Calculated properties

PET-OMAD-S (machine-learned potential) gives PbGe5C2 (space group Pmm2, #25) an isotropic shear modulus μ (Hill approximation) of 49.06 GPa, a VRH Young's modulus of 123.3 GPa, a largest normal-mode wavenumber at the simulation cell's Brillouin-zone center of 662.8 cm-1, a Poisson's ratio ν_H in the Hill approximation of 0.257, a polycrystalline longitudinal elastic wave velocity v_l of 4.743 km/s and a transverse sound velocity v_t of the polycrystalline aggregate of 2.714 km/s. r2SCAN gives Pd4Pt5Ag2 (space group C2/m, #12) an electric field gradient V_zz at Ag of 0.83 ×10²¹ V/m² and an EFG asymmetry parameter η at the Ag site of 0.61. HSE06 predicts that CrSbS2 (space group Pc, #7) has a theoretical band gap of 0.00 eV. r²SCAN+rVV10 with HSE06 band edges predicts that CoSn(10-10) on Ba3V2O8(0001), lattice match 2 (remark: this method failed a lab check: a barrier's change between two metals on one substrate) has a Schottky barrier height for electrons of 1.70 eV and a Schottky barrier height for holes of 3.64 eV. r2SCAN predicts that Zn2GaO2N (space group Cmc2_1, #36) has a r2SCAN gap without SOC of 1.57 eV. r²SCAN+SOC predicts that p-type conduction in Pd5GaP (space group P4/mmm, #123) (remark: The undoped crystal's own electrons and holes change the coefficient by 10 μV/K or more up to 10²⁰ per cm³ at 300 K, up to 10²¹ at 600 K and up to 10²¹ at 900 K, and the second set's often at heavier doping and lower temperature too. Those values, of which some even have their sign reversed, hang on the overlap, and on giving electrons and holes the same relaxation time. r2SCAN can close a real gap) has a Seebeck coefficient S at T = 900 K and doping concentration 1e+18 cm⁻³ of -5 μV K⁻¹, a Seebeck coefficient S at T = 900 K and doping concentration 1e+19 cm⁻³ of -5 μV K⁻¹, a Seebeck coefficient S at T = 900 K and doping concentration 1e+20 cm⁻³ of -4 μV K⁻¹ and a Seebeck coefficient S at T = 900 K and doping concentration 1e+21 cm⁻³ of 6 μV K⁻¹. rVV10 predicts that Te4As3PI4 (space group P3m1) (+2.4% uniaxial strain along [1-100]) has a lowest zone-center optical phonon frequency (negative if imaginary) of 56.23 cm-1. HSE06 gives Li2Fe2SiO6 (space group C222, #21) a max abs(m) in Fe atomic spheres of 3.79 μ_B and a max abs(m) in O atomic spheres of 0.11 μ_B.